DFT results

According to hybrid DFT (HSE06), NiV3Ti2 [R-3m, no. 166] has a lowest q = 0 optical phonon frequency ν_opt (minus sign if imaginary) of 155.4 cm-1. At the DFT (r2SCAN) level, In2Sc3Y2N7 [R3m, no. 160] (-1.5% biaxial strain in the (0001) plane) shows a lowest q = 0 optical phonon frequency ν_opt (minus sign if imaginary) of 66.02 cm-1. At the DFT-PBEsol level, Mo3TiSi2C6 [P3m1, no. 156] (-1.5% uniaxial strain along [0001]) shows a lowest q = 0 optical phonon frequency ν_opt (minus sign if imaginary) of 44.98 cm-1. According to EAM (force field), CoTa2 [I4/mcm, no. 140] has a lowest q = 0 optical phonon frequency ν_opt (minus sign if imaginary) of 68.15 cm-1. At the SevenNet-0 (machine-learned potential) level, TiTa2Sb [P42/mmc] shows a lowest q = 0 optical phonon frequency ν_opt (minus sign if imaginary) of 99.42 cm-1. At the DFT-PBEsol level, strontium nitride (Sr3N2) [C2/m, no. 12] shows a lowest q = 0 optical phonon frequency ν_opt (minus sign if imaginary) of 37.78 cm-1. At the DFT (r2SCAN) level, Mg2GeSiP4 [I-4, no. 82] shows a lowest q = 0 optical phonon frequency ν_opt (minus sign if imaginary) of 124.0 cm-1, a mean electronic dielectric constant ε∞ of 8.075 and an orientationally averaged refractive index in the long-wavelength limit of 2.842. At the DFT-PBEsol level, In4SiO8 [C2/m, no. 12] shows a lowest q = 0 optical phonon frequency ν_opt (minus sign if imaginary) of -237.6 cm-1, a mean electronic dielectric constant ε∞ of 4.520 and an orientationally averaged refractive index in the long-wavelength limit of 2.126. At the rev-vdW-DF2 level, B2 RhAl [Pm-3m] (-3% biaxial strain in the (110) plane) shows a lowest q = 0 optical phonon frequency ν_opt (minus sign if imaginary) of 255.7 cm-1. According to hybrid DFT (HSE06), ζ′-SnAu5 (at 5 GPa) has a lowest q = 0 optical phonon frequency ν_opt (minus sign if imaginary) of 43.71 cm-1. According to PET-OMat-S (machine-learned potential), Zn3Ga2 [P-3m1] has a lowest q = 0 optical phonon frequency ν_opt (minus sign if imaginary) of 53.28 cm-1. According to SevenNet-0 (machine-learned potential), AlCuRu [P4/nmm, no. 129] (on the lattice of FeCuAl) has a lowest q = 0 optical phonon frequency ν_opt (minus sign if imaginary) of 122.8 cm-1.